When LiGa(NH2)4 (P2_1) is calculated with r²SCAN+rVV10, the mean Bader charge on lithium atoms is 0.89 e, the mean Bader charge on gallium atoms is 1.70 e, the mean Bader charge on nitrogen atoms is -1.35 e and the mean Bader charge on hydrogen atoms is 0.35 e.
We ran r²SCAN on Rh3Al4 (R-3m) and found that its rhodium 4d occupation number per atom is 8.5, its centroid of the occupied Rh 4d PDOS (EF = 0) is -2.88 eV, its aluminum 3p occupation number per atom is 2.0 and its centroid of the occupied Al 3p PDOS (EF = 0) is -3.75 eV.
We ran r²SCAN on NbPdPt (Cmcm) and found that its shear modulus G is 95.8 GPa, its Young's modulus is 253 GPa, its Poisson ratio is 0.32, its ρ is 13.9 g/cc, its bulk modulus of elasticity is 237 GPa and its AU is 0.23.
We ran r²SCAN+U on Li2PbNpBr8 (P-1) and found that its Np local moment is 2.99 μB.
When the AlGaN2 (100) [wurtzite (11-20)]/Cu3VS4 (110) interface, coincidence cell 2 is calculated with r²SCAN+rVV10, the interfacial work of separation is 1.02 J/m², the shortest film–substrate distance is 1.90 Å and the interface dipole is 0.361 eV.
We ran r²SCAN+rVV10 on AgTe (Fm-3m) and found that its shear modulus G is 20 GPa and its Young's modulus is 56 GPa.
When Ga_{N} in Ga7BN8 (Cm) (4b (0.08, 0.28, 0.53)) is calculated with r²SCAN with HSE06 band edges (remark: further charges may be stable), the (1+/0) donor level above the valence band is 2.26 eV, the (1+/0) donor level below the conduction band is 1.13 eV, the (0/1-) acceptor level above the valence band is 2.85 eV and the (0/1-) acceptor level below the conduction band is 0.54 eV.
We ran a search for hops corrected in HSE06 (with a learned potential, which alone relaxed some or all structures) on Ga2MoO6 (P4_2/mnm) (ion: O, by: vacancy, directions: 1) (remark: here with no correction for the supercell's size) and found that its O vacancy migration barrier along the lowest-energy path (HSE06) is 0.90 eV.
We ran r²SCAN+rVV10 with HSE06 band edges on the single-layer BiOBr/Sb (01-12) interface (remark: this method failed a lab check: a barrier's change between two contacts, against spectra) and found that its hole barrier height is 3.39 eV.
We ran r²SCAN+U on CoCO3 (cobalt carbonate) (Pnma) and found that its rms displacement of Co along the a axis at 298 K is 0.081 Å, its root mean square displacement (RMSD) of Co along the crystallographic b axis at 298 K is 0.071 Å, its root-mean-square displacement of cobalt along the c axis at 298 K is 0.079 Å, its rms displacement of C along the a axis at 298 K is 0.078 Å, its root mean square displacement (RMSD) of C along the crystallographic b axis at 298 K is 0.070 Å and its root-mean-square displacement of carbon along the c axis at 298 K is 0.073 Å.
We ran HSE on the (21-34) surface of TiTa3O6 (R-3) (ending in TiTa3O6 over TiTa3O6, from the bulk band edges) and found that its surface electron affinity is 2.75 eV.
When MgTiSiO5 (Cc) is calculated with r²SCAN+D3(BJ), the enthalpy of formation is -3.13 eV/atom.
We ran r²SCAN on weberite Na2CuGaF7 and found that its electron effective mass mn* (density of states) is 13 m_0, its electron effective density of states (Nc) at 300 K is 1.1e+21 cm^-3, its ΔE to next CB (same spin) is 0.00 eV, its hole effective mass mh* is 31 m_0, its m*_DOS,h is 10 m_0 and its Nv at 300 K is 8.3e+20 cm^-3.
We ran r²SCAN+rVV10 on La3CI5 (P-1) and found that its electric field gradient Vzz at C is -2.71 ×10²¹ V/m² and its asymmetry parameter η of the C EFG tensor is 0.04.
When La2NSeF (C2/m) (at 600 K) is calculated with r²SCAN, the median vg (heat carriers, lowest-κ direction) is 1.3 km s⁻¹ and the τ_median of heat carriers along the axis of smallest κ is 6.9 ps.
When Ag3Mg2P5O16 (P2/c) is calculated with r²SCAN, the CBM effective mass is 0.59 m_0.
When α-Bi2O3 (P21/c) is calculated with r²SCAN, the net spin moment is 0.00 μB per atom.
When CaSn3 deposited on InP (100) is calculated with r²SCAN, the interfacial energy is -0.01 J/m².
When holes in AlGeS (R-3m) is calculated with r²SCAN+SOC (remark: The undoped crystal's own electrons and holes change the coefficient by 10 μV/K or more up to 10¹⁸ per cm³ at 600 K and up to 10¹⁹ at 900 K, and the second set's often at heavier doping and lower temperature too. Those values hang on the gap, and on giving electrons and holes the same relaxation time. r2SCAN usually makes a gap too narrow. HSE06 gives these bands a gap of 0.78 eV), the peak relaxation-time-normalized power factor at 300 K with S at least 100 μV K⁻¹ in absolute value is 4.1 ×10¹⁰ W/(m K² s) and the peak relaxation-time-normalized power factor at 600 K with S at least 100 μV K⁻¹ in absolute value is 13 ×10¹⁰ W/(m K² s).
When CuAlTiS4 (Imma) is calculated with r²SCAN, the rms displacement of Ti along the a axis at 298 K is 0.111 Å, the root mean square displacement (RMSD) of Ti along the crystallographic b axis at 298 K is 0.107 Å, the root-mean-square displacement of titanium along the c axis at 298 K is 0.102 Å, the rms displacement of S along the a axis at 298 K is 0.081 Å, the root mean square displacement (RMSD) of S along the crystallographic b axis at 298 K is 0.080 Å and the root-mean-square displacement of sulfur along the c axis at 298 K is 0.084 Å.
We ran r²SCAN on Ba4ZnIr3O12 (R-3m) and found that its enthalpy of formation is -1.91 eV/atom.
When C12H14N2O2S4 (P2_1/c) is calculated with r²SCAN+rVV10, the electric field gradient Vzz at O is -14.4 ×10²¹ V/m², the asymmetry parameter η of the O EFG tensor is 0.09, the magnitude of the O quadrupole coupling constant is 8.89 MHz, the O NQR frequency ν_NQR (highest line) is 2.66 MHz, the electric field gradient Vzz at N is -6.21 ×10²¹ V/m² and the asymmetry parameter η of the N EFG tensor is 0.15.
We ran r²SCAN+U on Ca2LaMoO6 (P2_1/c) and found that its volume magnetization μ0M is 0.084 T.
When HfGeS3(001) surface (Pnma) is calculated with r²SCAN+rVV10, the surface energy σ is 0.18 J/m².
When Be6SeS5 (P31m) is calculated with r²SCAN+D3(BJ), the directional harmonic mean hole mass ⟨1/mh*⟩⁻¹ is 0.813 m_0, the G_Hill is 24.25 GPa, the VRH Young's modulus is 61.10 GPa, the mixing energy relative to BeSe and BeS in the P-3m1 structure is 3.275 meV/atom and the polycrystalline Poisson's ratio ν (Hill average) is 0.260.
When glassy Si0.9Sr0.1O1.9 is calculated with r²SCAN+rVV10 (remark: a learned potential made the glass), the mean Z*_O is -1.63 e, the mean Z*_Si is 3.18 e and the mean Z*_Sr is 2.38 e.
When Au3Cu(100) surface (I4/mmm) (d_slab = 5.9 Å) is calculated with DFT-LDA (remark: doubtful: it includes the strain energy of another functional's geometry), the surface energy σ is 1.84 J/m².
We ran r²SCAN on LiPaN2 (I41/amd) and found that its electric field gradient Vzz at Li is 0.22 ×10²¹ V/m², its asymmetry parameter η of the Li EFG tensor is 0.00, its magnitude of the Li quadrupole coupling constant is 0.213 MHz, its Li NQR frequency ν_NQR (highest line) is 0.106 MHz, its electric field gradient Vzz at Pa is -2.95 ×10²¹ V/m² and its asymmetry parameter η of the Pa EFG tensor is 0.00.
When Na5Sm4Si4O16F (I-4) is calculated with r²SCAN, the bulk-to-shear modulus ratio is 2.27, the P-wave velocity VP is 5.98 km s⁻¹, the shear sound velocity is 3.15 km s⁻¹, the Debye sound velocity vD is 3.52 km s⁻¹, the θ_Debye is 451 K and the minimum phonon thermal conductivity is 1.3 W m-1 K-1.
We ran r²SCAN on ordered Ta0.5Nb0.5B2 (Immm) and found that its C44 is 229 GPa, its C55 is 228 GPa and its C66 is 247 GPa.
We ran rev-vdW-DF2 on Ga3Al2As4Sb (R3m) and found that its calculated bandgap energy is 0.00 eV.
We ran r²SCAN with HSE06 band edges on C_{O} in pyrite-type magnesium peroxide (in equilibrium with the host's decomposition products) and found that its ΔEf(q = +2) with the Fermi energy at the VBM is 4.81 eV, its ΔEf(q = +1) with the Fermi energy at the VBM is 5.47 eV, its ΔEf(q = -1) with the Fermi energy at the VBM is 7.95 eV and its ΔEf(q = -2) with the Fermi energy at the VBM is 10.30 eV.